First-principles data

compound & symmetry & functional & result \\
\hline
holmium hydride oxide & #216 & r2SCAN & average Bader volume of Ho 13.4 Å³; average Bader volume of O 14.3 Å³; average Bader volume of H 8.1 Å³ \\
Li2NpMo2O10 (lithium neptunium molybdenum oxide) & #2 & r2SCAN+U & average Bader volume of Li 3.2 Å³; average Bader volume of Np 14.9 Å³; average Bader volume of Mo 10.9 Å³; average Bader volume of O 17.9 Å³ \\
Sr-Ru-Ga compound SrRuGa2 & #166 & r2SCAN & average Bader volume of Sr 20.4 Å³; average Bader volume of Ru 26.7 Å³; average Bader volume of Ga 20.3 Å³ \\
Fe-Pd-In compound Fe2Pd9In & #123 & r2SCAN & average Bader volume of Fe 10.8 Å³; average Bader volume of Pd 15.9 Å³; average Bader volume of In 14.5 Å³ \\
platinum(II) sulfate & #84 & r2SCAN & average Bader volume of Pt 22.4 Å³; average Bader volume of S 3.5 Å³; average Bader volume of O 14.1 Å³ \\
MgMn3(P2O7)2 & P21/c & r2SCAN+U & average Bader volume of Mg 5.7 Å³; average Bader volume of Mn 10.0 Å³; average Bader volume of P 2.8 Å³; average Bader volume of O 14.4 Å³ \\
Zr-Pd-Ag compound Zr2Pd2Ag & #127 & r2SCAN & average Bader volume of Zr 14.3 Å³; average Bader volume of Pd 21.6 Å³; average Bader volume of Ag 22.1 Å³ \\
Al2SnO4F2 & #62 & r2SCAN & average Bader volume of Al 3.2 Å³; average Bader volume of Sn 12.4 Å³; average Bader volume of O 13.8 Å³; average Bader volume of F 13.5 Å³ \\